DFT results

rhombohedral niobium sulfide NbS₂ in R3m by r2SCAN+rVV10 => hull distance 28 meV per atom, cohesive energy Ec 5.51 eV atom⁻¹, DOS(EF) 0.51 per eV per atom, unrenormalized Sommerfeld coefficient γ0 3.57 mJ/(mol K²), density 4.43 g cm⁻³; vs measured: NbS2 (2H, P63/mmc): Sommerfeld coefficient = 18 mJ/(mol K²) (approximate value); NbS2 (phase not stated): cohesive energy = 5.68 eV per atom; NbS2 (rhombohedral, R3m): density = 4.4 g/cm³ (298 K)
monoclinic platinum germanide Pt₅Ge in C2/m by r2SCAN meta-GGA => hull distance 81 meV per atom, cohesive energy Ec 5.51 eV atom⁻¹, DOS(EF) 0.70 per eV per atom, unrenormalized Sommerfeld coefficient γ0 9.84 mJ/(mol K²), density 18.85 g cm⁻³, formation enthalpy with spin-orbit coupling -0.108 eV atom⁻¹